Computed values

AlGa2V8 [C2/m]; r2SCAN; ⟨V_Bader⟩(V): 13.1 Å³; ⟨V_Bader⟩(Ga): 17.3 Å³; ⟨V_Bader⟩(Al): 13.9 Å³